First-principles data

Al<sub>6</sub>Ga<sub>3</sub>CdHg<sub>3</sub>Pd<sub>3</sub>Ir<sub>8</sub> (Pmm2, #25) | r2SCAN | crystal elongation from the Wulff construction 1 | equilibrium crystal shape (ECS) flatness 3.95 | formation energy of a 5 nm nanoparticle -0.574 eV per atom